YRhTeO6 [P-31c] by r²SCAN => single-axis rms displacement u_rms (Y, 0 K) 0.036 angstrom, single-axis rms displacement u_rms (Rh, 0 K) 0.029 angstrom, single-axis rms displacement u_rms (Te, 0 K) 0.028 angstrom, single-axis rms displacement u_rms (O, 0 K) 0.053 angstrom
Ag3BO3 [R-3c] by r²SCAN => single-axis rms displacement u_rms (Ag, 0 K) 0.048 angstrom, single-axis rms displacement u_rms (B, 0 K) 0.058 angstrom, single-axis rms displacement u_rms (O, 0 K) 0.069 angstrom